crystal  symmetry  system  theory  work function [eV]
La3InO3  C2/m  (001) surface, ending in O over La  r²SCAN  1.98